Computed values

r2SCAN+rVV10 run on RbTiSeS2 (space group No. 2) finished: VBM-referenced center of mass of the occupied S 3p partial DOS = -2.43 eV
r2SCAN+rVV10 run on CrPSe3S (space group C2/m) finished: VBM-referenced center of mass of the occupied S 3p partial DOS = -3.70 eV